Computed values

According to r2SCAN-L, Al2In2NAs3 (Amm2, No. 38) ([100], [001] shear strain component = +4.5%) has an energy difference ΔE with respect to the unstrained lattice of 5.316 meV atom⁻¹ and a stress in shear of 1.728 GPa.
According to r2SCAN, Y3Si3O10F (P21/c) has a m_e*[010] of 0.65 mₑ, an electron effective mass at 18° from the normal to the ab plane of 0.68 mₑ and an electron effective mass m_e* at 18° from a of 0.75 mₑ.
At the r2SCAN level, Ba2Sb2O7 (Imma) (remark: without LO-TO splitting) shows a highest-frequency Γ mode without LO–TO splitting of 735 1/cm.
At the r2SCAN level, Zn2CoSi (P63/mmc, No. 194) shows a principal EFG component V_zz at the Co site of -1.00 ×10²¹ V/m², a Co-site field-gradient asymmetry parameter of 0.00, a Co quadrupolar coupling constant C_Q (absolute value) of 10.2 MHz, a Co NQR frequency ν_NQR (highest line) of 2.18 MHz, a principal EFG component V_zz at the Zn site of -1.32 ×10²¹ V/m² and a Zn-site field-gradient asymmetry parameter of 0.00.
At the r2SCAN level, Ag5Mg (Cmmm, No. 65) shows an average QTAIM charge of Mg of 1.57 e and an average QTAIM charge of Ag of -0.31 e.
At the r2SCAN+rVV10 level, Mg3BN3(10-12) on top of Ca2ZnN2(001) shows a d_min (film–substrate) of 2.04 Å.
At the r2SCAN with HSE06 band edges level, an aluminum interstitial in zinc-blende AlN (remark: further charges may be stable) shows a FWHM at 300 K of the luminescence from hole capture by a centre of charge +2 of 0.39 eV.
At the r2SCAN level, interstitial hydrogen in β-Si3N4 shows a metastable (1+/0) donor level above the valence band of 3.14 eV and a metastable (0/1−) acceptor level above the valence band of 2.21 eV.